{"formula": "monoclinic ScMo5", "sg": "C2/m", "xc": "DFT-r2SCAN", "σ_abs/V for a small spherical nanoparticle in water at λ = 400–700 nm [μm²/μm³]": 9.7, "σ_abs/V for a small spherical nanoparticle in water at λ = 700–1350 nm [μm²/μm³]": 3.5}
{"formula": "tetragonal Ba2RhZn3Sn4", "sg": "P-4m2", "xc": "DFT-r2SCAN", "σ_abs/V for a small spherical nanoparticle in water at λ = 400–700 nm [μm²/μm³]": 19, "σ_abs/V for a small spherical nanoparticle in water at λ = 700–1350 nm [μm²/μm³]": 6.2}
{"formula": "tetragonal CaRuRhP2", "sg": "I-4m2", "xc": "DFT-r2SCAN", "σ_abs/V for a small spherical nanoparticle in water at λ = 400–700 nm [μm²/μm³]": 18, "σ_abs/V for a small spherical nanoparticle in water at λ = 700–1350 nm [μm²/μm³]": 5.5}